DFT results

Calculations on cesium strontium neptunium oxide (CsSr2NpO5) (Immm, orthorhombic) with r²SCAN yield a calculated Eg^dir of 1.24 eV.

Calculations on hafnium titanium silicide (HfTiSi) (P4/nmm, tetragonal) with GGA-PBEsol yield a lowest optical-branch frequency at the BZ center (negative for an imaginary mode) of 108.3 cm⁻¹.

Calculations on C16H12N4O22Rb2U (P-1, triclinic) with r²SCAN+U yield a formation energy per atom of -1.07 eV/atom.

With r²SCAN, we obtain for Ca6In5Al (Cmmm) a principal component of the electric field gradient at the aluminum site of -0.07 ×10²¹ V/m², an Al quadrupolar asymmetry parameter ηQ of 0.51, an unsigned quadrupole coupling constant (QCC) of Al of 0.260 MHz and a frequency of the uppermost Al NQR line of 0.075 MHz.

With r²SCAN, we obtain for the Ta2Co/ZnSe(001) interface an interface energy of 0.89 J/m^2.

Calculations on chromium iron cobalt phosphide (CrFe2CoP2) (Pmc2_1, orthorhombic) with r²SCAN yield a maximum ρλ over the transport axes of 106 ×10⁻¹⁶ Ω m².

With r²SCAN+SOC, we obtain for CaMnSi2O6 (C2/c) a magnetocrystalline anisotropy constant of 0.046 MJ/m³ and an anisotropy energy E_ani of 0.033 meV per magnetic atom.

With PBEsol+U, we obtain for calcium zinc oxide (CaZn7O8) (P3m1, trigonal) a calculated bandgap energy of 1.42 eV.